Calculated properties

Task: estimate the r2SCAN result for cerium cobalt germanide (CeCoGe) (P4/nmm).
Answer: Fermi-level DOS projected onto Ce 5d orbitals (per eV per Ce atom) 0.60, Fermi-level DOS projected onto Ce 4f orbitals (per eV per Ce atom) 1.75, Fermi-level DOS projected onto Co 3d orbitals (per eV per Co atom) 0.76, Fermi-level DOS projected onto Ge 4s orbitals (per eV per Ge atom) 0.008 and Fermi-level DOS projected onto Ge 4p orbitals (per eV per Ge atom) 0.41

Task: estimate the r2SCAN result for CmCr2B6 (Immm).
Answer: curium 6d projected DOS at the Fermi energy per eV per curium atom 0.17, curium 5f projected DOS at the Fermi energy per eV per curium atom 0.20, Fermi-level DOS projected onto Cr 3d orbitals (per eV per Cr atom) 0.97 and Fermi-level DOS projected onto B 2p orbitals (per eV per B atom) 0.098

Q: What does r2SCAN give for Ca8Rh2Ag (Cm)?
A: The Fermi-level DOS projected onto Ca 3d orbitals (per eV per Ca atom) is 0.42, the Fermi-level DOS projected onto Rh 4d orbitals (per eV per Rh atom) is 0.20 and the Fermi-level DOS projected onto Ag 4d orbitals (per eV per Ag atom) is 0.024.

Q: What does r2SCAN give for the Fe-Rh-Al compound FeRh5Al6 (Immm)?
A: The Fermi-level DOS projected onto Fe 3d orbitals (per eV per Fe atom) is 0.45, the Fermi-level DOS projected onto Rh 4d orbitals (per eV per Rh atom) is 0.20 and the Fermi-level DOS projected onto Al 3p orbitals (per eV per Al atom) is 0.077.

Task: estimate the r2SCAN result for europium manganese aluminum sulfide (Eu3MnAlS7) (P63).
Answer: Fermi-level DOS projected onto Eu 5d orbitals (per eV per Eu atom) 0.078, Fermi-level DOS projected onto Eu 4f orbitals (per eV per Eu atom) 3.09, Fermi-level DOS projected onto Mn 3d orbitals (per eV per Mn atom) 0.43, Fermi-level DOS projected onto Al 3p orbitals (per eV per Al atom) 0.012 and Fermi-level DOS projected onto S 3p orbitals (per eV per S atom) 0.27

Task: estimate the r2SCAN result for the Zr-Ti-Nb compound ZrTiNb14 (Cmmm).
Answer: Fermi-level DOS projected onto Zr 4d orbitals (per eV per Zr atom) 1.24, Fermi-level DOS projected onto Ti 3d orbitals (per eV per Ti atom) 1.76 and Fermi-level DOS projected onto Nb 4d orbitals (per eV per Nb atom) 1.22

Task: estimate the r2SCAN result for zirconium manganese silicide (Zr2MnSi2) (C2/m).
Answer: Fermi-level DOS projected onto Zr 4d orbitals (per eV per Zr atom) 0.52, Fermi-level DOS projected onto Mn 3d orbitals (per eV per Mn atom) 0.60 and Fermi-level DOS projected onto Si 3p orbitals (per eV per Si atom) 0.086

Task: estimate the r2SCAN result for the Mn-Al compound MnAl3 (P42/mnm).
Answer: Fermi-level DOS projected onto Mn 3d orbitals (per eV per Mn atom) 0.20 and Fermi-level DOS projected onto Al 3p orbitals (per eV per Al atom) 0.054

Task: estimate the r2SCAN result for the Zr-Zn-Ga compound Zr2ZnGa3 (R-3m).
Answer: Fermi-level DOS projected onto Zr 4d orbitals (per eV per Zr atom) 1.09, Fermi-level DOS projected onto Zn 3d orbitals (per eV per Zn atom) 0.018, Fermi-level DOS projected onto Ga 4s orbitals (per eV per Ga atom) 0.011 and Fermi-level DOS projected onto Ga 4p orbitals (per eV per Ga atom) 0.097

Q: What does r2SCAN give for the Ba-Au-In compound Ba6Au3In (P21/m)?
A: The Fermi-level DOS projected onto Ba 5d orbitals (per eV per Ba atom) is 0.73, the Fermi-level DOS projected onto Au 5d orbitals (per eV per Au atom) is 0.022, the Fermi-level DOS projected onto In 5s orbitals (per eV per In atom) is 0.027 and the Fermi-level DOS projected onto In 5p orbitals (per eV per In atom) is 1.27.

Q: What does r2SCAN give for manganese nickel arsenide (MnNiAs4) (P2/m)?
A: The Fermi-level DOS projected onto Mn 3d orbitals (per eV per Mn atom) is 0.60, the Fermi-level DOS projected onto Ni 3d orbitals (per eV per Ni atom) is 0.42, the Fermi-level DOS projected onto As 4s orbitals (per eV per As atom) is 0.036 and the Fermi-level DOS projected onto As 4p orbitals (per eV per As atom) is 0.24.

Task: estimate the r2SCAN+rVV10 result for IrV5Te12 (Cm).
Answer: Fermi-level DOS projected onto Ir 5d orbitals (per eV per Ir atom) 0.18, Fermi-level DOS projected onto V 3d orbitals (per eV per V atom) 0.49, Fermi-level DOS projected onto Te 5s orbitals (per eV per Te atom) 0.006 and Fermi-level DOS projected onto Te 5p orbitals (per eV per Te atom) 0.27

Q: What does r2SCAN give for the Pt-Cu-Zn compound Pt2Cu3Zn6 (P1)?
A: The Fermi-level DOS projected onto Pt 5d orbitals (per eV per Pt atom) is 0.19, the Fermi-level DOS projected onto Cu 3d orbitals (per eV per Cu atom) is 0.071 and the Fermi-level DOS projected onto Zn 3d orbitals (per eV per Zn atom) is 0.007.

Q: What does r2SCAN+U give for strontium iron oxide (Sr3Fe2O7) (I4/mmm)?
A: The Fermi-level DOS projected onto Sr 4d orbitals (per eV per Sr atom) is 0.005, the Fermi-level DOS projected onto Fe 3d orbitals (per eV per Fe atom) is 0.11 and the Fermi-level DOS projected onto O 2p orbitals (per eV per O atom) is 0.12.

Q: What does r2SCAN give for Ir3Cu2 (R-3m)?
A: The Fermi-level DOS projected onto Ir 5d orbitals (per eV per Ir atom) is 0.99 and the Fermi-level DOS projected onto Cu 3d orbitals (per eV per Cu atom) is 0.28.

Task: estimate the r2SCAN result for the Sr-Mg-Ag compound SrMg2Ag2 (I4/mmm).
Answer: Fermi-level DOS projected onto Sr 4d orbitals (per eV per Sr atom) 0.85 and Fermi-level DOS projected onto Ag 4d orbitals (per eV per Ag atom) 0.030

Q: What does r2SCAN give for the Y-Cu-Ag compound Y2Cu2Ag (Cmmm)?
A: The Fermi-level DOS projected onto Y 4d orbitals (per eV per Y atom) is 0.97, the Fermi-level DOS projected onto Cu 3d orbitals (per eV per Cu atom) is 0.068 and the Fermi-level DOS projected onto Ag 4d orbitals (per eV per Ag atom) is 0.055.

Task: estimate the r2SCAN+rVV10 result for barium zinc nitride (Ba2ZnN) (Pnma).
Answer: Fermi-level DOS projected onto Ba 5d orbitals (per eV per Ba atom) 0.60, Fermi-level DOS projected onto Zn 3d orbitals (per eV per Zn atom) 0.008 and Fermi-level DOS projected onto N 2p orbitals (per eV per N atom) 0.17

Q: What does r2SCAN give for Ba2Ir2In (Immm)?
A: The Fermi-level DOS projected onto Ba 5d orbitals (per eV per Ba atom) is 0.30, the Fermi-level DOS projected onto Ir 5d orbitals (per eV per Ir atom) is 0.45, the Fermi-level DOS projected onto In 5s orbitals (per eV per In atom) is 0.019 and the Fermi-level DOS projected onto In 5p orbitals (per eV per In atom) is 0.43.

Q: What does r2SCAN give for the Ho-Al compound HoAl3 (R-3m)?
A: The Fermi-level DOS projected onto Ho 5d orbitals (per eV per Ho atom) is 0.39 and the Fermi-level DOS projected onto Al 3p orbitals (per eV per Al atom) is 0.19.

Task: estimate the r2SCAN result for scandium indium selenide (Sc2InSe4) (Cmcm).
Answer: Fermi-level DOS projected onto Sc 3d orbitals (per eV per Sc atom) 0.31, Fermi-level DOS projected onto In 5s orbitals (per eV per In atom) 0.69, Fermi-level DOS projected onto In 5p orbitals (per eV per In atom) 0.047 and Fermi-level DOS projected onto Se 4p orbitals (per eV per Se atom) 0.14

Q: What does r2SCAN give for magnesium silver germanide (MgAg6Ge) (P4/mmm)?
A: The Fermi-level DOS projected onto Ag 4d orbitals (per eV per Ag atom) is 0.049, the Fermi-level DOS projected onto Ge 4s orbitals (per eV per Ge atom) is 0.11 and the Fermi-level DOS projected onto Ge 4p orbitals (per eV per Ge atom) is 0.65.

Task: estimate the r2SCAN result for o-Fe3B.
Answer: Fermi-level DOS projected onto Fe 3d orbitals (per eV per Fe atom) 0.46 and Fermi-level DOS projected onto B 2p orbitals (per eV per B atom) 0.15

Q: What does r2SCAN give for the Ba-Zn-Ga-Al compound Ba2ZnGa3Al4 (P-4m2)?
A: The Fermi-level DOS projected onto Ba 5d orbitals (per eV per Ba atom) is 0.24, the Fermi-level DOS projected onto Zn 3d orbitals (per eV per Zn atom) is 0.008, the Fermi-level DOS projected onto Ga 4s orbitals (per eV per Ga atom) is 0.024, the Fermi-level DOS projected onto Ga 4p orbitals (per eV per Ga atom) is 0.22 and the Fermi-level DOS projected onto Al 3p orbitals (per eV per Al atom) is 0.20.

Task: estimate the r2SCAN result for the Ba-Mg-Ag compound Ba2Mg5Ag3 (Ibam).
Answer: Fermi-level DOS projected onto Ba 5d orbitals (per eV per Ba atom) 1.22 and Fermi-level DOS projected onto Ag 4d orbitals (per eV per Ag atom) 0.027

Task: estimate the r2SCAN result for the Sc-Al compound Sc3Al5 (Pnma).
Answer: Fermi-level DOS projected onto Sc 3d orbitals (per eV per Sc atom) 0.77 and Fermi-level DOS projected onto Al 3p orbitals (per eV per Al atom) 0.26

Task: estimate the r2SCAN result for the Zn-Ga-Bi compound ZnGa5Bi (P4/mmm).
Answer: Fermi-level DOS projected onto Zn 3d orbitals (per eV per Zn atom) 0.013, Fermi-level DOS projected onto Ga 4s orbitals (per eV per Ga atom) 0.12, Fermi-level DOS projected onto Ga 4p orbitals (per eV per Ga atom) 0.23, Fermi-level DOS projected onto Bi 6s orbitals (per eV per Bi atom) 0.032 and Fermi-level DOS projected onto Bi 6p orbitals (per eV per Bi atom) 0.56

Task: estimate the r2SCAN+rVV10 result for BiSbP (P-1).
Answer: Fermi-level DOS projected onto Bi 6s orbitals (per eV per Bi atom) 0.024, Fermi-level DOS projected onto Bi 6p orbitals (per eV per Bi atom) 0.18, Fermi-level DOS projected onto Sb 5s orbitals (per eV per Sb atom) 0.035, Fermi-level DOS projected onto Sb 5p orbitals (per eV per Sb atom) 0.16 and Fermi-level DOS projected onto P 3p orbitals (per eV per P atom) 0.080

Q: What does r2SCAN give for the Sc-Rh-Ga compound Sc4RhGa3 (Pmm2)?
A: The Fermi-level DOS projected onto Sc 3d orbitals (per eV per Sc atom) is 0.77, the Fermi-level DOS projected onto Rh 4d orbitals (per eV per Rh atom) is 0.32, the Fermi-level DOS projected onto Ga 4s orbitals (per eV per Ga atom) is 0.019 and the Fermi-level DOS projected onto Ga 4p orbitals (per eV per Ga atom) is 0.33.

Task: estimate the r2SCAN result for Ca8Mg2Ag (C2/m).
Answer: Fermi-level DOS projected onto Ca 3d orbitals (per eV per Ca atom) 0.98 and Fermi-level DOS projected onto Ag 4d orbitals (per eV per Ag atom) 0.027

Task: estimate the r2SCAN result for the Ca-Ni-Al compound CaNiAl3 (I4mm).
Answer: Fermi-level DOS projected onto Ca 3d orbitals (per eV per Ca atom) 0.39, Fermi-level DOS projected onto Ni 3d orbitals (per eV per Ni atom) 0.45 and Fermi-level DOS projected onto Al 3p orbitals (per eV per Al atom) 0.38

Task: estimate the r2SCAN result for the Mo-Al compound MoAl5 (P6322).
Answer: Fermi-level DOS projected onto Mo 4d orbitals (per eV per Mo atom) 0.44 and Fermi-level DOS projected onto Al 3p orbitals (per eV per Al atom) 0.074